optB86b-vdW run on zirconium monoiodide (ZrI) (space group R-3m) finished: exfoliation energy (E_exf) = 21.2 meV Å⁻²
DFT (PBE) run on L12 Ni3Ge, pressure: 4 GPa (remark: without LO-TO splitting) finished: top zone-centre optical mode = 300 cm⁻¹
r2SCAN meta-GGA run on MoTe4Br (space group P-1) finished: m*_DOS,e = 1.20 m0, electron effective mass in the lightest direction = 0.25 m0, heaviest principal electron mass = 1.24 m0, splitting between the lowest and next conduction bands at the conduction band minimum = 0.56 eV, hole DOS mass = 2.13 m0, smallest principal effective mass of holes = 0.67 m0
DFT (PBEsol) run on rocksaline MgMoN2, biaxially strained by +1% in the (0001) plane finished: lowest zone-center optical phonon frequency (negative if imaginary) = 119.8 cm⁻¹, Tr(κL)/3 at 300 K = 47.19 W m⁻¹ K⁻¹, basal-plane (⊥ c) lattice thermal conductivity at T = 300 K = 58.02 W m⁻¹ K⁻¹, κph ∥ c at 300 K = 25.53 W m⁻¹ K⁻¹, direction-averaged lattice contribution to the thermal conductivity at 300 K with every element isotopically pure = 56.73 W m⁻¹ K⁻¹
r²SCAN+rVV10 run on NaBaPo3 (space group Cmcm) finished: atomic volume = 40.7 Å3/atom
DFT (PBE) run on brannerite-type CdV2O6 (space group C2/m), (010) surface, 7.1 Å film finished: calculated bandgap energy = 2.28 eV
DFT (PBE) run on TiSi5C6 (space group P31m) finished: atomic volume = 10.9 Å3/atom
DD-r²SCANH run on V2O5 (space group C2/m) finished: DD-r2SCANH minimum direct gap minus fundamental gap = 0.41 eV